| Crystal | Symmetry | Method | Unit cell volume [Å³] | Number of formula units Z |
|---|---|---|---|---|
| AlCoFe₂ | P4/nmm, no. 129 | r²SCAN | 93.92 | 2 |